Simulation summary

| Compound | Symmetry | Case | Theory | Remark | Result |
|---|---|---|---|---|---|
| chalcopyrite AgInSe2 | I-42d | F on Se's site | HSE06 | further charges may be stable | transition level above valence band (+1/0) 0.92 eV; transition level below conduction band (+1/0) 0.01 eV |
| Ni5GaSe2 | I4/mmm | -2% biaxial strain in the (001) plane | r2SCAN+rVV10 | - | density of states within about 0.2 eV of the Fermi level 0.464 states/eV per atom; energy relative to the unstrained cell 7.500 meV/atom; mean in-plane stress, positive in tension -4.423 GPa |
| cubic CaS(100)/tetragonal Ca2ZnN2(001) interface | - | - | r2SCAN+rVV10 | - | work of separation 0.514 J/m²; shortest distance across 2.46 Å; interface dipole 0.603 eV |
| rhombohedral Y-Zr-Zn compound Y2Zr3Zn2 | R3m | (01-12) facet, Zr termination above Zr and Zn | r2SCAN | - | work function 3.1 eV |
| orthorhombic lanthanum tin sulfide La2SnS5 | Pbam | - | r2SCAN with spin–orbit coupling | The undoped crystal's own electrons and holes change the coefficient by 10 μV/K or more up to 10¹⁸ per cm³ at 300 K, up to 10¹⁹ at 600 K and up to 10²⁰ at 900 K, and the second set's often at heavier doping and lower temperature too. Those values, of which some even have their sign reversed, hang on the gap, and on giving electrons and holes the same relaxation time. r2SCAN usually makes a gap too narrow. HSE06 gives these bands a gap of 0.60 eV | undoped conductivity over relaxation time (c, 300 K) 0.028 ×10¹⁸ per Ω m s; undoped conductivity over relaxation time (c, 600 K) 0.56 ×10¹⁸ per Ω m s; undoped conductivity over relaxation time (c, 900 K) 2.0 ×10¹⁸ per Ω m s |
| monoclinic Co2Ba2ClF7 | P21/m | - | r2SCAN+U | - | hole mass (along c) 5.6 m_e; hole mass (along b) 13 m_e |
| Rh2HfSi | Fm-3m | - | r2SCAN | - | density 11.46 g/cm³; energy above competing phases 220 meV/atom; cohesive energy 6.32 eV/atom; states at Fermi level 0.86 per eV per atom |
| orthorhombic Sr-Ga-Sn-Bi compound Sr2GaSnBi | Pmmn | - | r2SCAN+rVV10 | - | unscreened plasma energy of free electrons 1.62 eV; least unscreened plasma energy over polarisations 0.80 eV; lowest plasmon 11.67 eV; sunlight absorbed by an opaque piece 57 %; daylight through a 10 nm film 29 %; width of hyperbolic range 0.00 eV |